Computed values

Y3GaO6 (Cmc21) was studied in Boltzmann equation in the hybrid HSE06, where its wave-like tunneling fraction of κL at room temperature from the Boltzmann transport equation with HSE06 equals 9.60 %, its κL,max/κL,min at room temperature (HSE06, BTE) equals 1.78, its smallest principal value of the HSE06 BTE lattice thermal conductivity tensor at room temperature equals 3.51 W/m·K, its mean relative phonon linewidth at room temperature (BTE, HSE06) equals 2.00 %, its mean phonon thermal conductivity at room temperature from Boltzmann transport with the HSE06 hybrid functional equals 4.80 W/m·K and its HSE06 mean lattice thermal conductivity κ_lat at room temperature including boundary scattering in 20 nm grains equals 2.22 W/m·K.
Gd4Te7 (P-4m2) was studied in Boltzmann equation in the hybrid HSE06, where its wave-like tunneling fraction of κL at room temperature from the Boltzmann transport equation with HSE06 equals 20.18 % and its mean relative phonon linewidth at room temperature (BTE, HSE06) equals 3.46 %.